Simulation summary

Task: estimate the r2SCANh result for hcp thulium in P6_3/mmc, No. 194.
Answer: unit cell volume (2 atoms) 61.56 Å³

Q: What does PBEsol give for beta-YDS?
A: The cell volume is 285.1 Å³ and the number of atoms in the cell is 22.

Q: What does r2SCAN give for strontium nickel germanide (Sr2Ni12Ge7) in P-6, No. 174?
A: The unit cell volume is 294.2 Å³ and the number of atoms in the cell is 21.

Q: What does TPSS give for HfTa in P4/mmm?
A: The unit-cell volume (Z = 1) is 39.72 Å³.

Q: What does PBE+D3(BJ) give for Bi3SbSeS2Te3 in Cm, No. 8?
A: The unit cell volume is 595.1 Å³, the number of formula units Z is 2 and the volume per atom is 29.76 Å³.

Task: estimate the LDA result for β-NiZn in Pm-3m.
Answer: unit-cell volume 21.91 Å³, number of atoms in the cell 2 and volume per atom 10.95 Å³

Q: What does PBE give for magnesium scandium aluminum oxide (MgScAlO4) in P2/m, No. 10?
A: The volume of the unit cell (14 atoms) is 154.3 Å³.

Task: estimate the r2SCAN result for lithium tin arsenide (Li2SnAs2) in I-42d, No. 122.
Answer: cell volume V 461.6 Å³, number of atoms in the cell 20 and volume per atom 23.08 Å³